Computed values

| compound | space group | system | functional | result |
|---|---|---|---|---|
| BaPt | P63/mmc | (10-11) surface, ending in Ba over Pt and, on the other side, ending in Pt over Ba | DFT (r2SCAN) | mean surface energy γ 0.77 J/m²; tensile surface stress averaged over both faces and all in-plane directions 0.1 N/m |
| FeMnO₆Y₂ | P2₁/c, no. 14 | - | DFT (r2SCAN) | largest atom-resolved magnetic moment 3.83 μ_B; magnetization 0.41 T; E(lowest non-FM order) − E(FM) -106 meV per magnetic atom |
| Ca2PtCu3 | R-3m | - | DFT (r2SCAN) | E_form -0.41 eV/atom |
| Rb2TbErSe4 | P2/m | - | r2SCAN+rVV10 shifted to the HSE06 gap | n∞ 2.27; optical permittivity ε_opt 5.16; refractive index at 589 nm 2.41; Δn(λ → ∞) 0.106; Δn at 589 nm 0.147; absorption threshold for vertical transitions at α = 1 μm⁻¹ 3.47 eV |
| YIr3B2 | P6/mmm | - | DFT (r2SCAN) | E_form -0.76 eV/atom |
| Re (0001) bonded to TaN (101̄0) (tungsten carbide type) | - | - | r2SCAN+rVV10 | work of interfacial separation per unit area 3.16 J/m²; work of adhesion Wad (at most 2γ_metal) 3.16 J/m²; Young's contact angle 90.8 °; equilibrium interfacial distance d0 1.93 Å |
| FeAlIrO6 | P-31c | - | r2SCAN+U | absolute local spin moment on Fe including SOC 3.99 μ_B; absolute local spin moment on Ir including SOC 0.94 μ_B; total spin magnetic moment with spin-orbit coupling 2.24 μB per formula unit |
| Al₄LaMg₈ | I4/mmm, no. 139 | - | DFT (r2SCAN) | zz component of the La electric-field-gradient tensor in its principal axis system -2.18 ×10²¹ V/m²; quadrupole asymmetry parameter for lanthanum 0.00; size of the La NMR quadrupolar coupling CQ 10.9 MHz; highest NQR transition frequency for La 2.33 MHz; zz component of the Al electric-field-gradient tensor in its principal axis system -0.72 ×10²¹ V/m²; quadrupole asymmetry parameter for aluminum 0.43 |
| thortveitite-type In₂O₇Si₂ | - | [001] axis strained by +2%, remaining dimensions unchanged | MACE-MPA-0 (machine-learned potential) | energy relative to the unstrained structure 3.024 meV/atom; σ (uniaxial, tension positive) 3.875 GPa |
| Ag₄Ba₃Zn₂ | C2/m, no. 12 | - | DFT (r2SCAN) | V/N 29.3 Å³/atom |
| MgIn5Se8 | F-43m | - | r2SCAN+rVV10 | zz component of the Mg electric-field-gradient tensor in its principal axis system 0.00 ×10²¹ V/m² |
| Fe₂Pd₆Zn | Fmmm, no. 69 | - | DFT (r2SCAN) | logarithmic volume derivative of the magnetic moment 0.27; bulk modulus B 169 GPa |